Simulation summary

Compound  Space group  Case  Functional  Calculated band gap [eV]
YSc2GaN4  Pm  on the lattice of YIn2GaN4  r2SCAN+SOC  2.5